Sr₂CuAg₃Te₄ (No. 21) by GGA-PBEsol (remark: doubtful) => mean electronic relative permittivity 12.26, long-wavelength refractive index (mean over directions) 3.502
Li₂PdSe₂ (No. 36) by GGA-PBEsol (remark: doubtful) => mean electronic relative permittivity 12.61, long-wavelength refractive index (mean over directions) 3.551
KRbTiF₄Cl₂ (No. 8) by r²SCAN+D3(BJ)-ATM => mean electronic relative permittivity 2.538, long-wavelength refractive index (mean over directions) 1.593
BaAg₂SiS₃Se (No. 8) by HLE16 => mean electronic relative permittivity 4.613, long-wavelength refractive index (mean over directions) 2.148
In₂ZnHfN₄ (No. 6) by GGA-PBEsol (remark: doubtful) => mean electronic relative permittivity 7.496, long-wavelength refractive index (mean over directions) 2.738
YAgTeSe (Cmm2) by GGA-PBEsol (remark: doubtful) => mean electronic relative permittivity 11.24, long-wavelength refractive index (mean over directions) 3.353
BiGaWO₆ (No. 149) by GGA-PBEsol => mean electronic relative permittivity 6.515, long-wavelength refractive index (mean over directions) 2.552, birefringence (extraordinary less ordinary index) 0.038
CaPbSeO6 (P312) by SOGGA11 => mean electronic relative permittivity 3.699, long-wavelength refractive index (mean over directions) 1.923, birefringence (extraordinary less ordinary index) -0.302
CaSnS3 (Pnma) by GGA-PBEsol (remark: doubtful) => mean electronic relative permittivity 9.750, long-wavelength refractive index (mean over directions) 3.123
BaSrZr₂O₆ (No. 44) by GGA-PBEsol => mean electronic relative permittivity 4.811, long-wavelength refractive index (mean over directions) 2.193
wurtzite-derived Mg₂PN₃ by r²SCAN => mean electronic relative permittivity 3.970, long-wavelength refractive index (mean over directions) 1.992
Ba₂ZrPdO₆ (No. 225) by GGA-PBEsol (remark: doubtful) => mean electronic relative permittivity 7.038, long-wavelength refractive index (mean over directions) 2.653